DFT results

With DFT (r2SCAN), we obtain for MoIr2Al [P4/mmm] a cell volume (4 atoms) of 56.36 Å³.
Calculations on Ir$_2$Co$_3$ [I4/mmm] with DFT (PBEsol) yield a unit-cell volume (10 atoms) of 119.8 Å³.
With PET-MAD-S 1.6 (machine-learned potential), we obtain for MgYPt$_2$ [Fm$\bar{3}$m] a unit cell volume of 301.3 Å³, a number of atoms in the cell of 16 and a volume per atom of 18.83 Å³.
Calculations on Fe$_2$Ni$_2$Tl$_2$Te$_3$S [C2] with DFT (PBEsol) (remark: not the ground state) yield a conventional cell volume of 426.7 Å³ and a number of atoms in the cell of 20.
Calculations on MgNi$_8$Zn$_{11}$Ge$_4$ [P1] with r²SCAN+rVV10 yield a unit cell volume (24 atoms) of 312.0 Å³.
Calculations on Ni2Cu3 [C2/m] with MACE-MPA-0 (machine-learned potential) yield a unit cell volume of 115.1 Å³, a number of formula units Z of 2 and a volume per atom of 11.51 Å³.
Calculations on sodium hydroselenide [P2$_1$/m] with DFT (r2SCAN) yield a volume of the unit cell (6 atoms) of 115.9 Å³ and a volume per atom of 19.32 Å³.
With DFT (r2SCAN), we obtain for Ba$_4$SbO$_6$ [R$\bar{3}$c] a cell volume (hexagonal axes) of 1232 Å³ and a number of formula units Z of 6.
With DFT (r2SCAN), we obtain for ordered Ga$_{0.5}$Al$_{0.5}$Sb [C2/m] a conventional cell volume of 185.5 Å³ and a number of atoms in the cell of 8.
Calculations on yttrium(III) oxide [C2/m] with hybrid DFT (HSE06) yield a unit-cell volume (10 atoms) of 134.5 Å³ and a volume per atom of 13.45 Å³.
Calculations on La4Ag3Si [P4/mmm] with DFT (r2SCAN) yield a unit-cell volume (8 atoms) of 218.2 Å³.
With MACE-MPA-0 (machine-learned potential), we obtain for RbN3 [R-3m] a unit-cell volume (hexagonal axes, 12 atoms) of 277.4 Å³.
Calculations on TiGeSi [F222] with DFT (PBEsol) yield a volume of the unit cell (24 atoms) of 351.2 Å³.
With MACE-MPA-0 (machine-learned potential), we obtain for FeCo$_5$ [P$\bar{6}$2m] a conventional cell volume of 66.90 Å³ and a number of atoms in the cell of 6.
With DFT (r2SCAN), we obtain for W$_3$Pb [Cmcm] a unit cell volume (160 atoms) of 3166 Å³.
Calculations on CdGe$_2$O$_5$ [P$\bar{1}$] with DFT (PBEsol) yield a unit cell volume of 180.7 Å³ and a number of atoms in the cell of 16.
Calculations on HfCo$_4$Zn$_2$Ge [P4/mmm] with vdW-DF2 yield a volume of the conventional unit cell (Z = 1) of 109.1 Å³ and a volume per atom of 13.64 Å³.
With DFT (PBEsol), we obtain for Si$_3$Ge$_5$ [P3m1] a volume of the unit cell of 172.7 Å³ and a number of formula units Z of 1.
Calculations on FeBSe3 [C2/m] with r²SCAN+rVV10 yield a unit cell volume (Z = 8) of 728.8 Å³.
With DFT (PBEsol), we obtain for TiCrNi$_6$ [Pmm2] a cell volume V (Z = 1) of 87.19 Å³.
Calculations on Zr$_5$CTe$_3$ [Pmm2] with DFT (r2SCAN) yield a volume of the conventional unit cell (18 atoms) of 392.8 Å³.
Calculations on Nb$_3$Ir [Pm$\bar{3}$n] with HSEsol yield a cell volume V (8 atoms) of 132.6 Å³ and a volume per atom of 16.57 Å³.
With DFT (r2SCAN), we obtain for Sc$_3$O$_4$ [P$\bar{1}$] a volume of the conventional unit cell of 362.0 Å³ and a number of formula units Z of 4.
Calculations on CsBOF$_2$ [Cmc2$_1$] with DFT (r2SCAN) yield a cell volume of 335.6 Å³ and a number of atoms in the cell of 20.
Calculations on In2(CN2)3 [P312] with r²SCANh yield a unit-cell volume (Z = 6) of 921.4 Å³.
With r²SCAN+rVV10, we obtain for Cs$_2$Cd$_3$SnAs$_4$ [Cm] a unit cell volume (20 atoms) of 606.8 Å³ and a volume per atom of 30.34 Å³.
With rev-vdW-DF2, we obtain for GeSi3C4 [Pmm2] a conventional cell volume of 90.87 Å³, a number of formula units Z of 1 and a volume per atom of 11.36 Å³.
With vdW-DF-C09, we obtain for Sr$_3$CaZn$_2$W$_2$O$_{12}$ [P1] a unit cell volume of 245.0 Å³ and a number of formula units Z of 1.
With rev-vdW-DF2, we obtain for BiAs$_2$Te$_3$ [P$\bar{3}$m1] a unit cell volume (12 atoms) of 350.7 Å³.
Calculations on Sc$_3$CP [Cmcm] with DFT (r2SCAN) yield a volume of the conventional unit cell (Z = 4) of 333.0 Å³.
Calculations on V$_2$MoB$_2$ [P4/mbm] with DFT (r2SCAN) yield a unit cell volume (10 atoms) of 103.5 Å³ and a volume per atom of 10.35 Å³.
Calculations on MgSi$_5$ [P$\bar{3}$m1] with DFT (r2SCAN) yield a volume of the unit cell of 236.5 Å³, a number of atoms in the cell of 12 and a volume per atom of 19.71 Å³.